Computed values

| Crystal | Symmetry | Method | Magnetization M [μ_B/atom] |
|---|---|---|---|
| monoclinic Zr<sub>2</sub>Ti<sub>2</sub>VMn<sub>5</sub>Ni<sub>2</sub> | Cm | r2SCAN | 0.77 |
| tetragonal Ti<sub>2</sub>NbZn | P4/mmm | r2SCAN | 0.00 |
| monoclinic FeNi<sub>2</sub>Al<sub>3</sub>As<sub>2</sub> | Pc | r2SCAN | 0.00 |
| rhombohedral Zn<sub>2</sub>CrAl<sub>3</sub>O<sub>8</sub> | R-3m | PBEsol | 0.21 |